Simulation summary

Formula; Space group; Case; Method; Result; lab value
IrPdZnGa; F-43m; -; PBEsol; lowest optical phonon at the zone centre (negative if imaginary) 134.2 cm⁻¹; -
BaMgC2O6; R-3; -; r2SCAN; lowest optical phonon at the zone centre (negative if imaginary) 54.80 cm⁻¹; -
LaAuGa6; P4/mmm; under 10 GPa pressure; r2SCAN; lowest optical phonon at the zone centre (negative if imaginary) 49.93 cm⁻¹; -
RhPtGe; F-43m; -; r2SCAN; lowest optical phonon at the zone centre (negative if imaginary) 185.2 cm⁻¹; -
NiZnGa; Imma; -; PBEsol; lowest optical phonon at the zone centre (negative if imaginary) 49.56 cm⁻¹; -
LiKSO4; I-4; -; PBEsol; "lowest optical phonon at the zone centre (negative if imaginary) 14.07 cm⁻¹; mean electronic relative permittivity 2.116; long-wavelength refractive index (mean over directions) 1.455; birefringence (extraordinary less ordinary index) -0.004"; "LiKSO4 (II, P63): size of the birefringence 0.0006 (at 546.1 nm); LiKSO4 (P63): refractive index 1.4717 (at 589 nm, along c, 298 K)"
SiGe; P63mc; +0.5% biaxial strain in the (10-10) plane; PET-MAD-S 1.6 (machine-learned potential); lowest optical phonon at the zone centre (negative if imaginary) 64.97 cm⁻¹; -
In3AlN2SbP; Cm; -; PBEsol; lowest optical phonon at the zone centre (negative if imaginary) 48.23 cm⁻¹; -